Calculated properties

PBEsol+U run on sulvanite-type VCu3Se4 finished: cell volume V = 171.8 Å³, number of atoms in the cell = 8, volume per atom = 21.47 Å³
r²SCAN+SOC run on Pd2ZrHfGe4 (P4mm, tetragonal) finished: unit cell volume = 137.2 Å³, number of formula units Z = 1, volume per atom = 17.15 Å³
PBEsol run on Al4NiCo3 (Im-3m, cubic) finished: cell volume V = 182.3 Å³, number of formula units Z = 2
HSE06 run on GaBa2GeN (P21/m, monoclinic) finished: volume of the unit cell (10 atoms) = 270.1 Å³, volume per atom = 27.01 Å³
PBE run on ordered InP0.5As0.5 (R3m, rhombohedral) finished: volume of the unit cell (hexagonal axes) = 335.9 Å³, number of atoms in the cell = 12
TPSS run on TaLaCd2N4 (I-4m2, tetragonal) finished: volume of the conventional unit cell = 229.7 Å³, number of formula units Z = 2
r2SCAN run on Ge4SSe2Te (I-42m, tetragonal) finished: volume of the conventional unit cell = 445.4 Å³, number of formula units Z = 2
MACE-MPA-0 (machine-learned potential) run on Ga2In2BAs5 (Cm, monoclinic) finished: volume of the unit cell (Z = 2) = 477.0 Å³
r²SCAN+rVV10 run on SiBi4Se7 (P-3m1, trigonal) finished: unit cell volume (12 atoms) = 330.1 Å³, volume per atom = 27.50 Å³
r²SCAN+rVV10 run on CsRu2P2 (I4/mmm) finished: unit cell volume = 224.5 Å³, number of atoms in the cell = 10
r2SCAN run on Ga5RuU (P4/mmm, tetragonal) finished: unit cell volume (Z = 1) = 126.7 Å³
PET-OMat-S+D3(BJ) (machine-learned potential) run on K4MgNi3F12 (Im-3m) (remark: not the ground state) finished: unit cell volume (Z = 2) = 524.7 Å³
r²SCAN+rVV10 run on ScAgRb2F6 (R-3, rhombohedral) finished: cell volume V (hexagonal axes) = 501.3 Å³, number of formula units Z = 3
PBEsol run on Sn5RhU (P4/mmm, tetragonal) finished: unit cell volume = 158.9 Å³, number of atoms in the cell = 7
SevenNet-0 (machine-learned potential) run on AlCuAg2Sc4 (R-3m, rhombohedral) finished: conventional cell volume (hexagonal axes, Z = 3) = 465.8 Å³, volume per atom = 19.41 Å³
MACE-MPA-0 (machine-learned potential) run on TiPdZn2 (Pmmn) finished: conventional cell volume (Z = 2) = 119.0 Å³